DFT results

Q: What does SOGGA11 give for Ir3 Sc4 [R-3m]?
A: The cell volume (hexagonal axes, 21 atoms) is 402.0 Å³ and the volume per atom is 19.14 Å³.

Q: What does r2SCAN meta-GGA give for Li3 Nb1 Se1 Te3 [R3m]?
A: The unit-cell volume (hexagonal axes, Z = 3) is 842.7 Å³.

Q: What does rSCAN give for Bi1 H1 Mg1 Pb1 [P4/nmm]?
A: The volume of the conventional unit cell (8 atoms) is 186.4 Å³.

Q: What does r2SCAN meta-GGA give for Cu1 Ru3 [P4/mmm]?
A: The unit cell volume (Z = 1) is 52.55 Å³.

Q: What does DFT (PBEsol) give for Ag1 Al1 Ba1 Sn2 [C2]?
A: The volume of the unit cell is 261.4 Å³ and the number of atoms in the cell is 10.

Task: estimate the DFT (PBEsol) result for La2Pd3CuAl4 [P-4m2].
Answer: unit-cell volume 190.7 Å³ and number of formula units Z 1

Task: estimate the r2SCAN meta-GGA result for Al1 Cu1 Ga2 La1 [I-4m2].
Answer: unit cell volume (Z = 2) 191.6 Å³ and volume per atom 19.16 Å³

Task: estimate the DFT (PBEsol) result for Rb2SnAs2 [Ibam].
Answer: volume of the conventional unit cell 716.7 Å³ and number of formula units Z 4

Task: estimate the r2SCAN meta-GGA result for Ni9Rh2O13 [C2/m].
Answer: volume of the unit cell (48 atoms) 472.8 Å³

Q: What does r2SCAN meta-GGA give for H2 Na1 Pt1 [R-3m]?
A: The unit cell volume (hexagonal axes, Z = 3) is 128.0 Å³.

Task: estimate the DFT (PBEsol) result for Mo1 N2 Ta1 [Imm2].
Answer: unit cell volume 163.5 Å³ and number of formula units Z 4

Task: estimate the PBE0 result for Tl4PbTe3 [I4/mcm].
Answer: cell volume V (Z = 4) 1069 Å³ and volume per atom 33.41 Å³

Task: estimate the r²SCAN+D4 result for Cl2 H4 P2 [Cm].
Answer: conventional cell volume (Z = 2) 279.7 Å³

Q: What does DFT-LDA give for C15 HfNi2?
A: The unit-cell volume is 309.0 Å³, the number of atoms in the cell is 24 and the volume per atom is 12.87 Å³.

Q: What does GFN1-xTB (tight binding) give for zinc-blende GaAs?
A: The unit cell volume (8 atoms) is 192.7 Å³ and the volume per atom is 24.09 Å³.

Q: What does DFT (PBEsol) give for Nb8 Ni3 Pt1 [C2/m]?
A: The volume of the conventional unit cell is 371.1 Å³ and the number of formula units Z is 2.

Task: estimate the rev-vdW-DF2 result for marcasite-type OsTe2.
Answer: cell volume 140.3 Å³ and number of atoms in the cell 6

Task: estimate the DFT (PBE) result for ordered Zr0.5Hf0.5O2 [P21].
Answer: volume of the unit cell (12 atoms) 142.2 Å³ and volume per atom 11.85 Å³

Task: estimate the r2SCAN meta-GGA result for As2 Na3 Sc1 [Cmmm].
Answer: conventional cell volume 357.5 Å³, number of formula units Z 2 and volume per atom 29.79 Å³

Task: estimate the PET-OMAD-S+D3(BJ) (machine-learned potential) result for As2 Cd1 K4 [R-3m].
Answer: cell volume V (hexagonal axes, Z = 3) 733.3 Å³ and volume per atom 34.92 Å³

Q: What does SevenNet-0 (machine-learned potential) give for SrSi2 [P4/nmm]?
A: The unit cell volume (Z = 2) is 138.4 Å³.

Q: What does DFT (PBE) give for B2 CoSi?
A: The unit cell volume (2 atoms) is 21.78 Å³ and the volume per atom is 10.89 Å³.

Task: estimate the MACE-MPA-0 (machine-learned potential) result for Sc2FeIr2CoAl2 [P-4m2].
Answer: unit cell volume (8 atoms) 116.6 Å³

Task: estimate the r2SCAN meta-GGA result for ordered W0.5Mo0.5N2 [F-43m].
Answer: unit cell volume (24 atoms) 611.8 Å³